Simulation summary

According to r2SCAN, K2RuCl2F4 (C2/m) has an unsigned quadrupole coupling constant (QCC) of Ru of 235 MHz, a position of the highest-frequency peak in the ruthenium NQR spectrum of 69.0 MHz, an EFG Vzz (Cl) of 16.2 ×10²¹ V/m², an asymmetry parameter of the electric field gradient at Cl of 0.26, an unsigned quadrupole coupling constant (QCC) of Cl of 32.0 MHz and a position of the highest-frequency peak in the chlorine NQR spectrum of 16.2 MHz.